Q: What does DFT-HSE06 give for Dy2O2Te (I4/mmm) (remark: 4f levels left out)?
A: The calculated smallest valence-to-conduction band separation at the same k-point is 2.96 eV.

Task: estimate the DFT-HSE06 result for YCuTe2 (#10).
Answer: calculated smallest valence-to-conduction band separation at the same k-point 1.21 eV

Task: estimate the DFT-r2SCAN result for CsZr3F13 (#186).
Answer: calculated smallest valence-to-conduction band separation at the same k-point 6.42 eV

Q: What does DFT-HSE06 give for NaHoCd2O4 (#65) (remark: 4f levels left out)?
A: The calculated smallest valence-to-conduction band separation at the same k-point is 1.92 eV and the calculated band gap with SOC is 1.92 eV.

Q: What does DFT-HSE06 give for MgZnBr4 (P21/c)?
A: The calculated smallest valence-to-conduction band separation at the same k-point is 4.78 eV.

Q: What does GW (G₀W₀@r²SCAN) give for Ag2GaAlSe4 (#82)?
A: The calculated smallest valence-to-conduction band separation at the same k-point is 2.04 eV, the Z_VBM is 0.77, the Z factor at the conduction band edge is 0.80, the calculated band gap with SOC is 2.00 eV and the calculated E_g^dir (with SOC) is 2.00 eV.

Task: estimate the DFT-HSE06 result for Hg2SnS2Br2 (#14).
Answer: calculated smallest valence-to-conduction band separation at the same k-point 2.84 eV, calculated band gap with SOC 2.67 eV and calculated E_g^dir (with SOC) 2.82 eV

Q: What does DFT-HSE06 give for Rb6O(AsO4)Cl (#216)?
A: The calculated smallest valence-to-conduction band separation at the same k-point is 2.93 eV and the calculated band gap with SOC is 2.87 eV.